Simulation summary

r²SCAN predicts that NaRhPbH6 in F-43m has an ε∞ (r2SCAN) of 5.46.